Simulation summary

HCl in Cmc21 by rev-vdW-DF2 -> lattice energy 27.8 kJ/mol